Simulation summary

rhombohedral Cd1 Mg3 S3 Te1 (R3m), ε_[11-20] = +0.5%, uniaxial
functional: r2SCAN
lowest ω_opt(Γ) (< 0 if imaginary): 64.68 1/cm
average high-frequency dielectric constant: 4.548
direction-averaged n(0): 2.133